Formula  Space group  Method  Convex hull distance ΔE_hull [meV per atom]  Atomisation energy per atom [eV/atom]  Electronic density of states at the Fermi level N(EF) [per eV per atom]  Bare Sommerfeld coefficient [mJ/(mol K²)]  D_calc [g/cm^3]  ΔHf (incl. SOC) [eV/atom]
Zr2Pt9Au  P4/mmm  r²SCAN  11  6.25  0.64  18.0  18.32  -0.726